First-principles data

Task: estimate the r2SCAN+rVV10 result for 3R graphite (carbon).
Answer: mean linear thermal expansion (100 K) 4.6 ppm/K, mean linear thermal expansion (200 K) 6.6 ppm/K, mean linear thermal expansion (300 K) 7.4 ppm/K, mean linear thermal expansion (400 K) 8.0 ppm/K, mean linear thermal expansion (500 K) 8.4 ppm/K and mean linear thermal expansion (700 K) 9.0 ppm/K
Experiment gives C (diamond, Fd-3m) a linear thermal expansion coefficient of 1 10⁻⁶/K (below 500 C).

Task: estimate the DFT (r2SCAN) result for corundum-type Mg4Ta2O9.
Answer: mean linear thermal expansion (100 K) 2.5 ppm/K, mean linear thermal expansion (200 K) 6.3 ppm/K, mean linear thermal expansion (300 K) 8.3 ppm/K, mean linear thermal expansion (400 K) 9.2 ppm/K, mean linear thermal expansion (500 K) 9.8 ppm/K and mean linear thermal expansion (700 K) 10.3 ppm/K

Q: What does DFT (r2SCAN) give for δ′-dititanium nitride?
A: The mean linear thermal expansion (1000 K) is 6.7 ppm/K and the mean linear thermal expansion (1300 K) is 6.8 ppm/K.

Task: estimate the DFT (r2SCAN) result for ordered Ga1.5Al0.5O3 in R-3, #148.
Answer: mean linear thermal expansion (200 K) 4.8 ppm/K, mean linear thermal expansion (300 K) 6.6 ppm/K, mean linear thermal expansion (400 K) 7.6 ppm/K, mean linear thermal expansion (500 K) 8.1 ppm/K, mean linear thermal expansion (700 K) 8.6 ppm/K and mean linear thermal expansion (1000 K) 8.9 ppm/K